r²SCAN+D3(BJ) run on elemental tin (Sn) [Pm-3m, No. 221] finished: cell volume (1 atom) = 27.93 Å³
DFT (r2SCAN) run on orthorhombic BaCu2Se2 finished: unit cell volume = 433.9 Å³, number of atoms in the cell = 20
r²SCAN+SOC run on rock-salt ZrN [Fm-3m] finished: unit cell volume (Z = 4) = 96.46 Å³
DFT (PBEsol) run on AuSi [Immm] finished: volume of the unit cell = 139.3 Å³, number of atoms in the cell = 8
HSE12 run on In4PN2Sb [P-4m2, No. 115] finished: volume of the unit cell (8 atoms) = 173.7 Å³
DFT (r2SCAN) run on MgIn2 [Cmcm, No. 63] finished: unit cell volume (12 atoms) = 291.2 Å³
DFT (PBEsol) run on Y4Co4InGa [C2, No. 5] finished: volume of the conventional unit cell = 368.2 Å³, number of formula units Z = 2
MACE-MPA-0 (machine-learned potential) run on CsCuCoS2 [I-4m2, No. 119] finished: unit-cell volume = 215.9 Å³, number of atoms in the cell = 10
PET-OMAD-S (machine-learned potential) run on TiCuZnIn [Pmmm, No. 47] finished: unit-cell volume = 62.42 Å³, number of atoms in the cell = 4
r²SCAN+SOC run on Ba2La2SbAs [Cmcm, No. 63] finished: volume of the unit cell = 870.5 Å³, number of formula units Z = 4, volume per atom = 36.27 Å³
hybrid DFT (HSE06) run on TaNbNiSi2 [Cm] finished: volume of the conventional unit cell (Z = 2) = 139.6 Å³
optB88-vdW run on stannic sulfide (SnS2) [R-3m, No. 166] finished: volume of the unit cell (hexagonal axes) = 639.6 Å³, number of formula units Z = 9, volume per atom = 23.69 Å³
hybrid DFT (HSE06) run on ordered HgTe0.25Se0.75 [P-43m, No. 215] finished: unit-cell volume = 248.2 Å³, number of atoms in the cell = 8
r²SCAN+D4 run on B2TeO6 [P21/c] finished: conventional cell volume = 383.4 Å³, number of formula units Z = 4
AM05 run on Al3PO7 [R3m, No. 160] finished: unit cell volume (hexagonal axes, 33 atoms) = 337.9 Å³, volume per atom = 10.24 Å³
GAM run on Sn2SiC [Cm, No. 8] finished: unit cell volume = 178.9 Å³, number of atoms in the cell = 8, volume per atom = 22.36 Å³